At the r2SCAN shifted to the HSE06 gap level, Cu3Ga2(SeO3)6 (P2_1/c) shows a refractive index (589 nm, 43° from c) of 1.93, a refractive index at 589 nm for light polarized along b of 1.95 and a RI at 589 nm (vibration direction 37° from a) of 1.98.

At the r2SCAN+rVV10 shifted to the HSE06 gap level, C7H5AgN2 (P21/c) shows a RI at 589 nm (vibration direction 10° from a) of 1.91, a refractive index at 589 nm for light polarized along b of 2.03 and a refractive index (589 nm, 25° from c) of 2.10.

At the r2SCAN shifted to the HSE06 gap level, CsHSi2O5 (Pnma) shows a refractive index na at 589 nm of 1.53, a refractive index at 589 nm for light polarized along b of 1.53 and a c-axis refractive index at 589 nm of 1.56.

According to r2SCAN shifted to the HSE06 gap, Y2O2Se (P-3m1) has a refractive index at 589 nm (E ⊥ c) of 2.29 and a c-axis refractive index at 589 nm of 2.33.